DFT results

We ran r2SCAN+U on BaMnFeF7 (Cc) and found that its mean Mn spin moment together with the spin it induces in its surroundings is 5 μ_B and its mean Fe spin moment together with the spin it induces in its surroundings is 5 μ_B.
When Pr$_{2}$Co$_{2}$SiC (#71) is calculated with r2SCAN meta-GGA (remark: The state that began with all its spins parallel has moments of quite other sizes, and lies 18 meV per spin above this order in r2SCAN, which is far less than in the model. So its spins don't follow the model, and none of these values can be relied on), the mean Co spin moment together with the spin it induces in its surroundings is 0.70 μ_B.
We ran r2SCAN meta-GGA on NbVMn$_{4}$ (#216) and found that its mean V spin moment together with the spin it induces in its surroundings is 2.13 μ_B and its mean Mn spin moment together with the spin it induces in its surroundings is 2.37 μ_B.
When CoCr$_{2}$Se$_{4}$ (#227) is calculated with r2SCAN meta-GGA, the mean Co spin moment together with the spin it induces in its surroundings is 2.75 μ_B and the mean Cr spin moment together with the spin it induces in its surroundings is 2.88 μ_B.